DFT results

Within r2SCAN+rVV10, BaInSe2 (P21/c) is found to have an energy above the hull (EAH) of 149 meV atom⁻¹, a cohesive energy of the solid of 3.96 eV atom⁻¹, a DOS at the Fermi level of 0.12 per eV per atom, a γ_bare of 1.12 mJ/(mol K²) and a ρ of 5.07 g cm⁻³.
Within r²SCAN, Y2ScAu2 intermetallic (P4/mbm) is found to have an energy above the hull (EAH) of 79 meV atom⁻¹, a cohesive energy of the solid of 4.57 eV atom⁻¹, a DOS at the Fermi level of 1.04 per eV per atom, a γ_bare of 12.25 mJ/(mol K²), a ρ of 8.49 g cm⁻³ and a DFT+SOC formation energy of -0.784 eV atom⁻¹.
Within r²SCAN, TiRh4Pt4 intermetallic (Cm) is found to have an energy above the hull (EAH) of 39 meV atom⁻¹, a cohesive energy of the solid of 5.85 eV atom⁻¹, a DOS at the Fermi level of 1.02 per eV per atom, a γ_bare of 21.69 mJ/(mol K²), a ρ of 15.76 g cm⁻³ and a DFT+SOC formation energy of -0.388 eV atom⁻¹.
Within r²SCAN, barium calcium tin oxide (Ba4CaSn3O12) (Im-3m) is found to have an energy above the hull (EAH) of 83 meV atom⁻¹, a cohesive energy of the solid of 5.10 eV atom⁻¹, a DOS at the Fermi level of 0.49 per eV per atom, a γ_bare of 23.4 mJ/(mol K²), a ρ of 6.29 g cm⁻³ and a DFT+SOC formation energy of -2.396 eV atom⁻¹.
Within r2SCAN+rVV10, BaAg3Te3 (P63/m) is found to have an energy above the hull (EAH) of 103 meV atom⁻¹, a cohesive energy of the solid of 3.32 eV atom⁻¹, a DOS at the Fermi level of 0.60 per eV per atom, a γ_bare of 9.87 mJ/(mol K²), a ρ of 6.16 g cm⁻³ and a DFT+SOC formation energy of -0.577 eV atom⁻¹.
Within r2SCAN+U, Ni3Cr2Ti(PO4)6 (R3) is found to have an energy above the hull (EAH) of 120 meV atom⁻¹, a DOS at the Fermi level of 0.24 per eV per atom, a γ_bare of 20.2 mJ/(mol K²) and a ρ of 3.56 g cm⁻³.
Mn2RhPd intermetallic (Cmmm) was studied in r²SCAN, where its energy above the hull (EAH) equals 15 meV atom⁻¹, its cohesive energy of the solid equals 4.47 eV atom⁻¹, its DOS at the Fermi level equals 0.59 per eV per atom, its γ_bare equals 5.60 mJ/(mol K²) and its ρ equals 9.27 g cm⁻³.
copper zinc germanide (Cu12ZnGe3) (P4/mmm) was studied in r²SCAN, where its energy above the hull (EAH) equals 26 meV atom⁻¹, its cohesive energy of the solid equals 3.73 eV atom⁻¹, its DOS at the Fermi level equals 0.30 per eV per atom, its γ_bare equals 11.2 mJ/(mol K²) and its ρ equals 8.86 g cm⁻³.
thulium tritelluride (TmTe3) (Cmcm) was studied in r2SCAN+rVV10 (remark: 4f levels left out), where its energy above the hull (EAH) equals 3 meV atom⁻¹, its DOS at the Fermi level equals 0.20 per eV per atom, its γ_bare equals 1.84 mJ/(mol K²), its ρ equals 7.83 g cm⁻³ and its DFT+SOC formation energy equals -1.007 eV atom⁻¹.
Within r²SCAN, Th6AsP2S3 (C2/m) is found to have an energy above the hull (EAH) of 6 meV atom⁻¹, a cohesive energy of the solid of 6.39 eV atom⁻¹, a DOS at the Fermi level of 0.55 per eV per atom, a γ_bare of 15.5 mJ/(mol K²), a ρ of 9.11 g cm⁻³ and a DFT+SOC formation energy of -1.871 eV atom⁻¹.
Within r²SCAN, RuRhIn2 intermetallic (P4/mmm) is found to have an energy above the hull (EAH) of 56 meV atom⁻¹, a cohesive energy of the solid of 4.42 eV atom⁻¹, a DOS at the Fermi level of 0.38 per eV per atom, a γ_bare of 3.56 mJ/(mol K²) and a ρ of 10.98 g cm⁻³.
Within r²SCAN, Pt2AgAu4 intermetallic (P1) is found to have an energy above the hull (EAH) of 30 meV atom⁻¹, a cohesive energy of the solid of 3.99 eV atom⁻¹, a DOS at the Fermi level of 0.36 per eV per atom, a γ_bare of 6.02 mJ/(mol K²), a ρ of 18.22 g cm⁻³ and a DFT+SOC formation energy of -0.003 eV atom⁻¹.
SrRhZn3 intermetallic (P4/nmm) was studied in r²SCAN, where its energy above the hull (EAH) equals 4 meV atom⁻¹, its cohesive energy of the solid equals 2.71 eV atom⁻¹, its DOS at the Fermi level equals 0.44 per eV per atom, its γ_bare equals 5.20 mJ/(mol K²) and its ρ equals 6.24 g cm⁻³.
Hf2BN (Cmcm) was studied in r²SCAN, where its energy above the hull (EAH) equals 63 meV atom⁻¹, its cohesive energy of the solid equals 7.27 eV atom⁻¹, its DOS at the Fermi level equals 0.24 per eV per atom, its γ_bare equals 2.28 mJ/(mol K²), its ρ equals 12.91 g cm⁻³ and its DFT+SOC formation energy equals -1.343 eV atom⁻¹.
Within r²SCAN, Au2CuGa (Amm2) is found to have an energy above the hull (EAH) of 46 meV atom⁻¹, a cohesive energy of the solid of 3.49 eV atom⁻¹, a DOS at the Fermi level of 0.26 per eV per atom, a γ_bare of 2.40 mJ/(mol K²), a ρ of 14.14 g cm⁻³ and a DFT+SOC formation energy of -0.100 eV atom⁻¹.
Within r²SCAN, La4CeN5 (I4) is found to have an energy above the hull (EAH) of 2 meV atom⁻¹, a cohesive energy of the solid of 5.93 eV atom⁻¹, a DOS at the Fermi level of 0.32 per eV per atom, a γ_bare of 7.6 mJ/(mol K²) and a ρ of 7.06 g cm⁻³.
Within r²SCAN, LaFeSn intermetallic (P4/nmm) is found to have an energy above the hull (EAH) of 232 meV atom⁻¹, a cohesive energy of the solid of 4.33 eV atom⁻¹, a DOS at the Fermi level of 0.52 per eV per atom, a γ_bare of 3.66 mJ/(mol K²), a ρ of 6.80 g cm⁻³ and a DFT+SOC formation energy of -0.383 eV atom⁻¹.
Within r²SCAN, YPtGa5 (P4/mmm) is found to have an energy above the hull (EAH) of 25 meV atom⁻¹, a cohesive energy of the solid of 4.03 eV atom⁻¹, a DOS at the Fermi level of 0.34 per eV per atom, a γ_bare of 5.60 mJ/(mol K²), a ρ of 8.15 g cm⁻³ and a DFT+SOC formation energy of -0.593 eV atom⁻¹.
CaCrGe3 (P63/mmc) was studied in r²SCAN, where its energy above the hull (EAH) equals 10 meV atom⁻¹, its cohesive energy of the solid equals 3.77 eV atom⁻¹, its DOS at the Fermi level equals 0.07 per eV per atom, its γ_bare equals 0.80 mJ/(mol K²) and its ρ equals 5.46 g cm⁻³.
Within r2SCAN+rVV10, WOI2Br2 (C2/m) is found to have an energy above the hull (EAH) of 1 meV atom⁻¹, a cohesive energy of the solid of 3.67 eV atom⁻¹, a DOS at the Fermi level of 0.05 per eV per atom, a γ_bare of 0.66 mJ/(mol K²), a ρ of 6.00 g cm⁻³ and a DFT+SOC formation energy of -0.814 eV atom⁻¹.
La6Ge3TeSe2 (C2/m) was studied in r2SCAN+rVV10, where its energy above the hull (EAH) equals 18 meV atom⁻¹, its cohesive energy of the solid equals 5.39 eV atom⁻¹, its DOS at the Fermi level equals 0.13 per eV per atom, its γ_bare equals 3.6 mJ/(mol K²), its ρ equals 6.02 g cm⁻³ and its DFT+SOC formation energy equals -1.605 eV atom⁻¹.
Within r²SCAN, Ta2CrSi6 (C222) is found to have an energy above the hull (EAH) of 66 meV atom⁻¹, a cohesive energy of the solid of 5.60 eV atom⁻¹, a DOS at the Fermi level of 0.15 per eV per atom, a γ_bare of 3.24 mJ/(mol K²), a ρ of 7.84 g cm⁻³ and a DFT+SOC formation energy of -0.327 eV atom⁻¹.
Within r²SCAN, iron nickel germanide (FeNi12Ge3) (P4/mmm) is found to have an energy above the hull (EAH) of 9 meV atom⁻¹, a cohesive energy of the solid of 4.72 eV atom⁻¹, a DOS at the Fermi level of 0.50 per eV per atom, a γ_bare of 19.0 mJ/(mol K²) and a ρ of 9.23 g cm⁻³.
CuSbS (Pmn2_1) was studied in r²SCAN, where its energy above the hull (EAH) equals 105 meV atom⁻¹, its cohesive energy of the solid equals 3.27 eV atom⁻¹, its DOS at the Fermi level equals 0.35 per eV per atom, its γ_bare equals 2.43 mJ/(mol K²), its ρ equals 6.12 g cm⁻³ and its DFT+SOC formation energy equals -0.135 eV atom⁻¹.